Simulation summary

[DFT-r2SCAN] Ga4Ge2RhSr (space group P4/mmm): quadrupole coupling size (Ge) = 22.0 MHz, highest NQR line (Ge) = 3.67 MHz
[r2SCAN+rVV10] As3Ca4 (space group Pbam): mean Bader basin volume (Ca) = 14.8 Å³, mean Bader basin volume (As) = 39.7 Å³